First-principles data

| formula | space group | system | functional | remark | result |
|---|---|---|---|---|---|
| MgPd2Bi | P4/mmm | - | r2SCAN meta-GGA | - | Pd 4d PDOS at EF (states/eV/Pd atom) 0.21; Bi 6s PDOS at EF (states/eV/Bi atom) 0.030; Bi 6p PDOS at EF (states/eV/Bi atom) 0.51 |
| MgHg2Te3 | Cmc21 | (100) surface, 20.6 Å film | HSE06 hybrid DFT | - | surface ionization potential 5.71 eV |
| NaNbO3 (sodium metaniobate) | R3c | at 300 K | r2SCAN meta-GGA | - | median MFP of heat-carrying phonons 7.7 nm; median group velocity of heat-carrying phonons 3.1 km s⁻¹; median heat-carrier lifetime 2.6 ps |
| SrAg3Au2 | P6/mmm | - | r2SCAN meta-GGA | - | number of electrons in occupied 4d states per Ag atom 9.9; barycentre of the filled part of the Ag 4d band referenced to the Fermi energy -4.90 eV; number of electrons in occupied 5d states per Au atom 9.8; barycentre of the filled part of the Au 5d band referenced to the Fermi energy -4.51 eV |
| alpha-aluminium trifluoride | R-3c | W(i) center | DD-RSH-CAM | further charges may be stable | FWHM at 300 K of the luminescence from electron capture by a centre of charge +3 1.04 eV |
| Cs2NaNbSe4 | I-42m | - | SevenNet-0 (machine-learned potential) | - | mean atomic volume 36.4 Å^3/atom |
| TiTcCoSn | F-43m | - | r2SCAN meta-GGA | - | shortest Tc–Sn distance 2.67 Å; shortest Ti–Co distance 2.67 Å; shortest Ti–Tc distance 2.67 Å |
| ZrTiSe4 | P2/m | Al(Zr) center, 1 in 4 | optB88-vdW | doubtful: it includes the strain energy of another functional's geometry | substitution energy E_sub 2.43 eV |
| BaAu11Ge | C2/m | - | r2SCAN meta-GGA | - | interband ε2 at 3 eV 9.0; interband ε2 at 5 eV 5.4 |
| V3MoRu2 | P4/mmm | - | r2SCAN meta-GGA | - | number of electrons in occupied 3d states per V atom 3.8; barycentre of the filled part of the V 3d band referenced to the Fermi energy -2.54 eV; number of electrons in occupied 4d states per Mo atom 5.4; barycentre of the filled part of the Mo 4d band referenced to the Fermi energy -2.70 eV; number of electrons in occupied 4d states per Ru atom 7.3; barycentre of the filled part of the Ru 4d band referenced to the Fermi energy -3.45 eV |
| Ca2MgAs2 | Cmc21 | - | r²SCAN + SOC | - | intrinsic electrical conductivity divided by the relaxation time at 900 K 0.00042 ×10¹⁸ per Ω m s |
| Fe2WO6 | Pnnm | - | r²SCAN+U | - | highest spin moment in any atom-centred sphere 3.92 μ_B; stabilization energy of the best altermagnetic state over the best competing magnetic state -12 meV per magnetic atom |
| Zr2Ni3Ga | P63/mmc | - | r2SCAN meta-GGA | - | ΔHf -0.52 eV per atom |
| Ru2Rh2Pt | P-3m1 | - | r2SCAN meta-GGA | - | λ at the reflectance dip 540 nm; reflectance R(λ_dip) 73 % |
| Sr2CaAu | Cmcm | - | r2SCAN meta-GGA | - | R at λ = 450 nm 59 %; R at λ = 550 nm 68 %; R at λ = 633 nm 68 %; R at λ = 650 nm 68 % |
| Li3LaSe3 | R-3 | - | r2SCAN meta-GGA | - | energy offset between the first and second valence bands 0.00 eV |
| Yb3Si5 on N-terminated diamond(110) | - | - | r²SCAN with HSE06 band edges | this method failed its lab check | n-type SBH 1.83 eV; p-type SBH 3.46 eV |
| PbAs2O4 | P21/c | - | r2SCAN meta-GGA | - | effective hole mass along the crystallographic c axis 0.72 m_e; mh* (⊥ bc plane) 2.3 m_e; hole effective mass along b 6.1 m_e |
| PdSe2/PtSSe van der Waals heterostructure | - | - | r²SCAN+rVV10 with HSE06 band edges | - | conduction band offset (PdSe2 relative to PtSSe) 0.175 eV |
| FrLiSe | P4/nmm | - | r²SCAN+rVV10 | - | hole effective mass mh* in the (001) plane 1.1 m_e; effective hole mass along the crystallographic c axis 9.3 m_e |
| SnO (tin(II) oxide) | Pca21 | - | rVV10 | - | highest Gamma-point phonon wavenumber of the calculated cell 479.6 cm-1 |
| UNpSbN2 | I4mm | - | r2SCAN meta-GGA | - | principal EFG component Vzz at the Sb site -12.0 ×10²¹ V/m²; asymmetry parameter η of the Sb EFG tensor 0.06; Sb NQCC (absolute value) 157 MHz; highest ν_NQR(Sb) 47.2 MHz; principal EFG component Vzz at the N site -0.38 ×10²¹ V/m²; asymmetry parameter η of the N EFG tensor 0.22 |
| NaNiF4 | P21/c | - | r²SCAN+U shifted to the HSE06 gap | - | long-wavelength index of refraction 1.65; ε∞ 2.73; n at 589 nm 1.72; optical anisotropy Δn in the long-wavelength limit 0.079; 589 nm birefringence 0.095; Abbe value 10 |
| C10H10N4 | P-1 | - | r²SCAN+rVV10 | - | energy above the convex hull 209 meV atom⁻¹; atomisation energy per atom 4.98 eV per atom; density 1.45 g cm⁻³ |
| FeCu4S4 | I-42m | - | r2SCAN meta-GGA | - | wavenumber of the lowest-lying optical phonon at the Brillouin zone centre (negative if imaginary) 83.65 cm-1 |
| CaMgPd4Sn2 | R-3m | - | r2SCAN meta-GGA | - | electronic density of states N(EF) with SO coupling 0.36 per eV per atom |
| CoRh6Ir | P4/mmm | - | r2SCAN meta-GGA | - | principal EFG component Vzz at the Co site 4.91 ×10²¹ V/m²; asymmetry parameter η of the Co EFG tensor 0.00; Co NQCC (absolute value) 49.9 MHz; highest ν_NQR(Co) 10.7 MHz |
| FeNi4Cu2 | C2/m | - | HSE06 hybrid DFT | - | calculated bandgap 0.00 eV |
| YNi4Sn | Cmmm | Sn-119 Moessbauer spectrometry | r2SCAN meta-GGA | - | chemical isomer shift of tin relative to SnO2 or CaSnO3 1.49 mm/s; electric quadrupole splitting at the tin nucleus 0.68 mm/s; principal EFG component Vzz at the Sn site -8.18 ×10²¹ V/m²; asymmetry parameter η of the Sn EFG tensor 0.16 |
| Cu2MgSiTe4 | I-42m | F(Te) center | r²SCAN+rVV10 with HSE06 band edges | - | transition level (+1/-1) above Ev 0.76 eV; transition level (+1/-1) below Ec 0.81 eV |
| Sr2OTe | P4/nmm | - | HSEsol | - | calculated minimum direct band gap 2.70 eV; density 5.04 g cm⁻³ |
| (010) PdNiAu2Sn6 surface | P21/c | 6.4 Å film | r2SCAN meta-GGA | - | density of electronic states g(E) within roughly 0.2 eV on either side of the Fermi level 0.405 states/eV per atom |